Calculated properties

- Au3 Ba2 Ge1 [Imm2]: GGA-PBEsol formation energy from the elements -0.66 eV atom⁻¹
- YScO2(O2) [P-1]: r²SCAN formation energy from the elements -3.15 eV atom⁻¹
- As1 Br1 Po1 [P3m1]: HSE06+D3(BJ) formation energy from the elements -0.30 eV atom⁻¹
- Hg2 S3 Se1 Si1 [P1]: r²SCAN formation energy from the elements -0.44 eV atom⁻¹
- Cs1 I4 Mg1 Rb1 [Cmcm]: HSE formation energy from the elements -1.51 eV atom⁻¹
- Cd1 S4 Ti1 Tl2 [I-42m]: GGA-PBEsol formation energy from the elements -0.74 eV atom⁻¹
- L12 ZrRh3: optB86b-vdW formation energy from the elements -0.71 eV atom⁻¹
- Ca1 F1 La1 S2 [P4/nmm]: PET-MAD-S 1.6 (machine-learned potential) formation energy from the elements -2.93 eV atom⁻¹
- Fe1 Ir1 Ta1 Ti1 [F-43m]: r²SCAN formation energy from the elements -0.49 eV atom⁻¹
- Ga1 Pt1 Ti2 [P4/mmm]: r²SCAN formation energy from the elements -0.77 eV atom⁻¹
- Mn1 Ru2 [Cm]: r²SCAN formation energy from the elements -0.02 eV atom⁻¹
- Ag1 Ga1 Ni1 Ti1 [F-43m]: AM05 formation energy from the elements -0.25 eV atom⁻¹
- Al1 Ga1 Nb6 [P-4m2]: r²SCAN formation energy from the elements -0.24 eV atom⁻¹
- Ba2 Ga4 Sn1 Zn3 [P-4m2]: r²SCAN formation energy from the elements -0.41 eV atom⁻¹
- C7H19Cl2IrOP2 [Pc]: r2SCAN+rVV10 formation energy from the elements -0.38 eV atom⁻¹
- Fe1 Sb1 V1 [P63/mmc]: PET-OMat-S (machine-learned potential) formation energy from the elements 0.09 eV atom⁻¹
- Cr3 Ga1 Na4 O8 [R-3m]: r2SCAN+U formation energy from the elements -2.23 eV atom⁻¹
- O6 Pd1 Pt2 Sr1 [Cmmm]: LAK formation energy from the elements -1.33 eV atom⁻¹
- Li1 O8 Ti4 [Cm]: r²SCAN formation energy from the elements -3.18 eV atom⁻¹
- B20 manganese silicide: MACE-MPA-0 (a learned potential that was trained on PBE), at its own relaxed structure and not DFT's formation energy from the elements -0.47 eV atom⁻¹ [expt.: formation enthalpy = -60.2 kJ/mol]
- CoMn2O6 [C2/m]: r2SCAN+U+rVV10 formation energy from the elements -1.45 eV atom⁻¹
- Co2 Ge8 Ni1 Pd1 [C2]: PET-OMat-S (machine-learned potential) formation energy from the elements -0.17 eV atom⁻¹
- B8 Ca15 [P-62m], without spin polarization: r²SCAN formation energy from the elements 0.02 eV atom⁻¹
- MgScRuCu [F-43m]: GGA-PBEsol formation energy from the elements -0.19 eV atom⁻¹